[r2SCAN meta-GGA] HfAgIn2 (space group P4/mmm): mean Bader charge (Hf) = 1.29 e, mean Bader charge (Ag) = -0.64 e, mean Bader charge (In) = -0.32 e
[r2SCANh, of the electrons alone, at long wavelengths] ordered Hg0.4Zn0.6S (space group C2): birefringence = 0.035, refractive index = 2.484